| Formula | Space group | System | Method | γ [mJ/(mol K²)] |
|---|---|---|---|---|
| orthorhombic Ru2In3Pb intermetallic | Fmmm | - | PBEsol+DMFT | 8.484 |
| L12 Co3Ta | - | -1.5% axial strain in the [111] direction | PBEsol+DMFT | 11.252 |
| cubic Ti3Te (titanium telluride) | Pm-3n | - | PBEsol+DMFT | 19.144 |
| rhombohedral Hf2ZrTiN4 (hafnium zirconium titanium nitride) | R-3m | (11-20) surface, film thickness 6.3 Å | PBEsol+DMFT | 12.736 |
| tetragonal Pt5Ni4 intermetallic | I4/mmm | - | PBEsol+DMFT | 79.389 |
| CaFe2B2 | I4/mmm | - | PBEsol+DMFT | 27.485 |
| Mo2IrCo5 | Amm2 | +2.25% shear strain between [010] and [100] | PBEsol+DMFT | 36.232 |
| tetragonal TaNi4 intermetallic | I4/m | - | PBEsol+DMFT | 20.810 |
| orthorhombic Zr2NiSi (zirconium nickel silicide) | Amm2 | - | PBEsol+DMFT | 13.536 |
| LaPdGaAl2 intermetallic | - | slab model of the (100) surface, approximately 9 Å in thickness, {100}-oriented in the parent tetragonal frame, thallium in place of the outermost aluminum | PBEsol+DMFT | 8.265 |
| orthorhombic HfNiPtPd intermetallic | Pmmm | in the unit cell of HfRhPtPd | PBEsol+DMFT | 2.176 |
| Co2AlGe2 | P-3m1 | (0001) surface, 4.7 Å film | PBEsol+DMFT | 4.325 |
| cubic MgMoRuIr intermetallic | F-43m | - | PBEsol+DMFT | 14.972 |
| VNiC | P-62m | on the lattice of TiNiC | PBEsol+DMFT | 11.022 |
| Cu3Au-type Ni3Pt(311) slab | - | film thickness 5.4 Å | PBEsol+DMFT | 104.76 |
| CaCo2P2 | - | (100) film, about 8 Å thick (on the ordered crystal's own axes), with Ba for the outermost Ca | PBEsol+DMFT | 10.070 |